Simulation summary

Compound	Space group	System	Theory	Result
CoNiSn₂	P3̄m1	-	HSE06 hybrid DFT	DOS within ~0.2 eV of E_F 0.426 states/eV per atom; mean Fermi speed 8.335 10⁵ m/s
GdGaAl₃	I4mm	-	LDA+U	DOS within ~0.2 eV of E_F 0.433 states/eV per atom; spin polarisation in the vicinity of the Fermi level 4.80 %; highest spin magnetic moment among all atomic sites 6.940 Bohr magnetons
Mn₆N	P3̄1m	-	WC	DOS within ~0.2 eV of E_F 1.071 states/eV per atom
LuGeSi	Cmcm	-	HSE06 hybrid DFT	DOS within ~0.2 eV of E_F 0.315 states/eV per atom; shear modulus (VRH average) 58.83 GPa; polycrystalline Young's modulus (Hill) 143.0 GPa; Poisson's ratio (Voigt–Reuss–Hill average) 0.215; longitudinal acoustic velocity (polycrystalline average) 4.538 km/s; transverse acoustic velocity v_T in polycrystalline form 2.734 km/s
W₂Si₃C₅	R3m	-	revTPSS	DOS within ~0.2 eV of E_F 0.279 states/eV per atom
La₃Pt₂AuIn₃	P6̄2m	-	PBEsol+SOC	DOS within ~0.2 eV of E_F 0.644 states/eV per atom
WRu2Ni3Al4	P4mm	+2% uniaxial strain along [110]	r2SCAN meta-GGA	DOS within ~0.2 eV of E_F 0.600 states/eV per atom; uniaxial tensile stress (negative in compression) 4.898 GPa
Ti₂Nb₂C₃	R3̄m	-	r2SCAN meta-GGA	DOS within ~0.2 eV of E_F 0.460 states/eV per atom
YAu2Ge2	I4/mmm	at 6 GPa	DFT (PBEsol)	DOS within ~0.2 eV of E_F 0.232 states/eV per atom
Ru₂CoAl₃	P4/mmm	-	r2SCAN meta-GGA	DOS within ~0.2 eV of E_F 0.617 states/eV per atom
HfV₃Pb₂C₂	P3m1	-	DFT-LDA	DOS within ~0.2 eV of E_F 0.596 states/eV per atom
niobium monoxide (NbO)	Pm3̄m	-	DFT-LDA	DOS within ~0.2 eV of E_F 0.394 states/eV per atom
Fe₄Al₃	I4/mmm	uniaxially strained by +4.5% along [001]	DFT (PBEsol)	DOS within ~0.2 eV of E_F 0.696 states/eV per atom; spin polarisation in the vicinity of the Fermi level -8.68 %; highest spin magnetic moment among all atomic sites 1.955 Bohr magnetons; strain energy 4.790 meV per atom; uniaxial tensile stress (negative in compression) 2.871 GPa
Ta₃ZnN	Cmcm	at p = 6 GPa	TM	DOS within ~0.2 eV of E_F 0.364 states/eV per atom
Pt₂Pd₂Ni₅	C2/m	-	DFT-LDA	DOS within ~0.2 eV of E_F 1.735 states/eV per atom; spin polarisation in the vicinity of the Fermi level -59.26 %; highest spin magnetic moment among all atomic sites 0.731 Bohr magnetons
ZrTaGaC	P3̄m1	-	MS1	DOS within ~0.2 eV of E_F 0.272 states/eV per atom